Calculated properties

compound	space group	system	method	remark	result
CaIn2O4	Fd-3m, cubic	Ca_In	r2SCAN with HSE06 band edges	further charges may be stable	acceptor ionization energy (0/-1) 0.94 eV; E_CBM - E(0/-1) 2.62 eV
RbBaScSi3O9	P21/c	Rb on Ba's site	r2SCAN with HSE06 band edges	further charges may be stable	acceptor ionization energy (0/-1) 1.53 eV; E_CBM - E(0/-1) 4.97 eV
Cu2Ga2SeS3	C2, monoclinic	N_S, Wyck. 2b, frac. coords. 0 0.24 0.5	r2SCAN with HSE06 band edges	further charges may be stable	acceptor ionization energy (0/-1) 0.38 eV; E_CBM - E(0/-1) 1.55 eV
HgTe	P3_221, trigonal	F_Te	DD-RSH-CAM	-	E(+1/-1) - E_VBM 0.53 eV; E_CBM - E(+1/-1) 0.41 eV
o-HfO2	Pca2_1, orthorhombic	Ti_Hf-Y_Hf pair	hybrid DFT (HSE06)	the host may rearrange around Ti_Hf–Y_Hf(+1)	E(+1/0) - E_VBM 0.59 eV; donor ionization energy (+1/0) 5.49 eV
MgCdSi2P4	I-4	In on Cd's site	r2SCAN with HSE06 band edges	-	E(+1/0) - E_VBM 2.07 eV; donor ionization energy (+1/0) 0.04 eV
YCuSe2	C2/m, monoclinic	Zr_Y	hybrid DFT (HSE06)	-	E(+1/0) - E_VBM 1.27 eV; donor ionization energy (+1/0) 0.70 eV; acceptor ionization energy (0/-1) 1.89 eV; E_CBM - E(0/-1) 0.07 eV
bronze-phase TiO2	-	F_O, Wyckoff site 4i, x = 0.13, y = 0, z = 0.5	DD-RSH-CAM	further charges may be stable	E(+1/0) - E_VBM 3.89 eV
hexagonal Y2O2S	P-3m1	interstitial Y	r2SCAN with HSE06 band edges	-	acceptor ionization energy (0/-1) 3.99 eV
Ruddlesden-Popper SrLa2Al2O7	I4/mmm, tetragonal	F_O, Wyck. 2b, frac. coords. 0 0 0.5	r2SCAN with HSE06 band edges	further charges may be stable	E(+1/0) - E_VBM 4.35 eV; donor ionization energy (+1/0) 0.02 eV
double perovskite Ca2ScSbO6	-	V_Sb	hybrid DFT (HSE06)	further charges may be stable	E(+3/-1) - E_VBM 1.99 eV; E_CBM - E(+3/-1) 3.79 eV; E(-1/-5) - E_VBM 2.58 eV; E_CBM - E(-1/-5) 3.21 eV
K2GeSe3	P-1	Se on Ge's site	r2SCAN+rVV10 with HSE06 band edges	-	E(+2/+1) - E_VBM 0.18 eV; E_CBM - E(+2/+1) 2.49 eV; E(+1/0) - E_VBM 0.31 eV; donor ionization energy (+1/0) 2.35 eV; acceptor ionization energy (0/-1) 1.71 eV; E_CBM - E(0/-1) 0.95 eV
beta-In2S3	-	Mg_In, atomic position 8e: 0, 0.25, 0.2	r2SCAN with HSE06 band edges	-	acceptor ionization energy (0/-1) 0.53 eV; E_CBM - E(0/-1) 1.33 eV
apatite-type Sr5V3O12F	-	H_i	hybrid DFT (HSE06)	-	E(+1/0) - E_VBM 3.71 eV; donor ionization energy (+1/0) 1.96 eV; acceptor ionization energy (0/-1) 4.92 eV; E_CBM - E(0/-1) 0.74 eV
2H-WS2	P63/mmc	interstitial F	r2SCAN+rVV10 with HSE06 band edges	-	acceptor ionization energy (0/-1) 0.09 eV; E_CBM - E(0/-1) 1.48 eV
4H-SiC	P6_3mc, hexagonal	V_Si	hybrid DFT (HSE06)	v_Si can rearrange into a lower defect	acceptor ionization energy (0/-1) 1.30 eV; E_CBM - E(0/-1) 1.84 eV; E(-1/-2) - E_VBM 2.42 eV; E_CBM - E(-1/-2) 0.72 eV; E(-2/-3) - E_VBM 2.69 eV; E_CBM - E(-2/-3) 0.45 eV
SrVO2(SeO3)F	Pbca, orthorhombic	Mo_V	r2SCAN with HSE06 band edges	-	E(+1/0) - E_VBM 2.89 eV; donor ionization energy (+1/0) 1.60 eV
BaMgTe2O7	Ama2, orthorhombic	Cl_O, Wyckoff 8c, x = 0.01, y = 0.34, z = 0.81	r2SCAN with HSE06 band edges	-	E(+1/-1) - E_VBM 2.68 eV; E_CBM - E(+1/-1) 1.13 eV
ZrSiO4	I4_1/amd, tetragonal	Al_Zr	DD-RSH-CAM	further charges may be stable	E(+1/-1) - E_VBM 2.08 eV; E_CBM - E(+1/-1) 5.93 eV
Sc3GaO6	R-3, rhombohedral	V_O, on the 18f position with (x, y, z) = (0.03, 0.21, 0.4)	DD-RSH-CAM	-	E(+2/+1) - E_VBM 4.39 eV; E_CBM - E(+2/+1) 3.43 eV; E(+1/0) - E_VBM 4.75 eV; donor ionization energy (+1/0) 3.07 eV
CdInAsS	R3m	Ni on In's site	r2SCAN+rVV10 with HSE06 band edges	-	acceptor ionization energy (0/-1) 0.44 eV; E_CBM - E(0/-1) 0.48 eV
LiAuF4	C2/c, monoclinic	S_F, on the 8f position with (x, y, z) = (0.11, 0.1, 0.68)	r2SCAN with HSE06 band edges	-	E(+2/+1) - E_VBM 1.08 eV; E_CBM - E(+2/+1) 3.26 eV; E(+1/0) - E_VBM 1.85 eV; donor ionization energy (+1/0) 2.48 eV; acceptor ionization energy (0/-1) 3.12 eV; E_CBM - E(0/-1) 1.22 eV
zinc-blende GaAs	F-43m	In on Ga's site next to Si on As's site	hybrid DFT (HSE06)	In_Ga–Si_As(0) may not be converged	acceptor ionization energy (0/-1) 0.11 eV; E_CBM - E(0/-1) 1.24 eV
layered perovskite BaLa2In2O7	-	Mg_La	hybrid DFT (HSE06)	further charges may be stable	E(+1/0) - E_VBM 0.11 eV; donor ionization energy (+1/0) 3.97 eV; acceptor ionization energy (0/-1) 0.40 eV; E_CBM - E(0/-1) 3.68 eV
MgHgSi2P4	I-4, tetragonal	V_P	r2SCAN with HSE06 band edges	further charges may be stable	E(+3/+1) - E_VBM 0.32 eV; E_CBM - E(+3/+1) 1.87 eV; E(+1/0) - E_VBM 0.85 eV; donor ionization energy (+1/0) 1.35 eV; acceptor ionization energy (0/-1) 1.00 eV; E_CBM - E(0/-1) 1.20 eV
BaAu2SnS4	C2221	Au on Ba's site	r2SCAN+rVV10 with HSE06 band edges	-	acceptor ionization energy (0/-1) 0.23 eV; E_CBM - E(0/-1) 1.24 eV; E(-1/-2) - E_VBM 1.37 eV; E_CBM - E(-1/-2) 0.11 eV
Mg2GeSe4	Pnma	Ge vacancy	hybrid DFT (HSE06)	further charges may be stable	E(-3/-4) - E_VBM 2.14 eV
Cd3Te2Se	Cc, monoclinic	vanadium dopant on a Cd site, 4a site at (0, 0.08, 0)	hybrid DFT (HSE06)	-	E(+1/0) - E_VBM 0.71 eV; donor ionization energy (+1/0) 0.75 eV
wurtzite AlN	P6_3mc, hexagonal	Ca_Al-Li_Al pair	hybrid DFT (HSE06)	the host may rearrange around Ca_Al–Li_Al(+1)	E(+1/0) - E_VBM 0.60 eV; donor ionization energy (+1/0) 5.00 eV
SrCuInS3	P2_1/m, monoclinic	V_S, atomic position 2e: 0.78, 0.25, 0.47	hybrid DFT (HSE06)	-	E(+2/0) - E_VBM 0.57 eV; E_CBM - E(+2/0) 1.09 eV
In3AlP4	P-43m, cubic	C_P	hybrid DFT (HSE06)	-	acceptor ionization energy (0/-1) 0.08 eV; E_CBM - E(0/-1) 1.92 eV
Ca(OH)Cl	P6_3mc, hexagonal	S_Cl	r2SCAN with HSE06 band edges	further charges may be stable	E(+1/0) - E_VBM 1.97 eV; donor ionization energy (+1/0) 4.92 eV; acceptor ionization energy (0/-1) 2.65 eV; E_CBM - E(0/-1) 4.25 eV